Computed values

| Formula | Functional | Reuss bulk modulus at 300 K by r2SCAN+U [GPa] | experiment |
|---|---|---|---|
| Mn2SiO4 olivine | r2SCAN+U, Reuss's bound at 300 K | 121.2 | bulk modulus 128.8 GPa (olivine, single crystal, 298 K, adiabatic, Hill average of single-crystal constants, resonance) |